According to r2SCAN+rVV10, tetragonal CuGa2AsTe2 [I-4m2, No. 119] has a volume of 25.4 Å³/atom.